Simulation summary

Cd5Te4Se (P3m1) was studied in r2SCAN+rVV10 and r2SCAN, where its elastic constant (C11) equals 62.4 GPa, its elastic constant (C12) equals 37.5 GPa, its elastic constant (C13) equals 31.2 GPa, its elastic constant (C33) equals 73.4 GPa, its elastic constant (C44) equals 11.0 GPa and its elastic constant (C14) equals -0.4 GPa. BaCsF6Ti (Imma) was studied in r2SCAN+U, where its other spins edge below the valence band top equals 3.60 eV and its other spins edge above the conduction band bottom equals 0.63 eV. amorphous Nb0.6Hf0.4O1.4N0.6 on top of 4H-SiC was studied in r2SCAN with hybrid band edges (remark: a learned potential made the glass; this method failed a lab check: barrier for electrons), where its electron barrier equals -0.657 eV. Within HSE06 hybrid DFT, selenium substituting for indium in a-O-In-Ga-Zn (14.3 at.% In, 14.3 at.% Ga and 14.3 at.% Zn, balance O) (remark: this method missed its lab check; a learned potential made the glass; only 3 of 6 sites gave a value; often inside a band) is found to have a standard deviation over sites of the vertical level above valence band (charge +2 to +3) of 0.25 eV and a standard deviation over sites of the vertical level above valence band (charge +1 to +2) of 0.10 eV. The (10-17) surface of LaAgTeS (R-3m) (ending in Ag over La) was studied in r2SCAN+rVV10, where its empty surface states below conduction bottom equals 0.11 eV and its tensile surface stress averaged over directions equals 0.5 N/m. In3Mg3PdPt2 (P-62m) was studied in r2SCAN meta-GGA, where its unscreened plasma energy of free electrons equals 5.58 eV, its least unscreened plasma energy over polarisations equals 5.08 eV, its lowest plasmon equals 12.49 eV, its plasmonic quality −ε1/ε2 at 633 nm equals 1.0, its sunlight absorbed by an opaque piece equals 27 % and its daylight through a 10 nm film equals 30 %. Within r2SCAN+rVV10, Co2CuMnN (P4/mmm) is found to have a magnetic moment of 1.3 μB per atom. Within r2SCAN+U, CoNa2O8SrV2 (P21/c) is found to have a field gradient Vzz (Sr) of 5.13 ×10²¹ V/m², a field gradient's asymmetry (Sr) of 0.43, a quadrupole coupling size (Sr) of 37.8 MHz and a highest NQR line (Sr) of 6.20 MHz. Within r2SCAN+rVV10, rhombohedral KTbS2(10-14) on a cubic BaSnO3(100) substrate is found to have a work of separation of 2.12 J/m², a shortest distance across of 2.43 Å and an interface dipole of 0.322 eV. BrCl3Ra2 (P-4m2) was studied in r2SCAN+rVV10, where its hole mass (in the ab plane) equals 1.4 m_e and its hole mass (along c) equals 21 m_e. Within r2SCAN meta-GGA, InNb (P21/m) is found to have a plasma frequency of 3.26 eV, a rms Fermi velocity of 4.93 ×10⁵ m/s, a resistivity times mean free path of 23.8 ×10⁻¹⁶ Ω m², a lowest plasma frequency of 2.49 eV, a highest plasma frequency of 3.65 eV and a resistivity times mean free path along best axis of 18.1 ×10⁻¹⁶ Ω m². Within DFT (PBEsol), Ag5AsY (P4/mmm) (remark: without LO-TO splitting) is found to have a highest zone-center phonon of 172 cm⁻¹.